| Crystal | Symmetry | Theory | α_s (opaque sample) [%] | Visible light transmittance of a 10 nm film [%] | Hyperbolic window width [eV] | Average interband ε₂ between 800 and 2500 nm |
|---|---|---|---|---|---|---|
| Zr3CuAl3Ge2 | P-62m | r2SCAN meta-GGA | 45 | 17 | 0.00 | 38 |
| BiCuIn4Se8 | R3m | r2SCAN+rVV10 | 67 | 47 | 0.00 | 1.7 |
| AsPdSc | #62 | r2SCAN meta-GGA | 51 | 20 | 0.00 | 14 |
| In4GeSb2Po | I-42m | r2SCAN+rVV10 | 59 | 33 | 0.00 | 4.7 |
| BiCr2O8Ti | #65 | r2SCAN+U | 79 | 70 | 0.06 | 3.1 |
| C26H22N6S8 | #2 | r2SCAN+rVV10 | 83 | 84 | 0.45 | 1.0 |
| PdTeSe4 | C2/m | r2SCAN+rVV10 | 48 | 15 | 0.00 | 9.3 |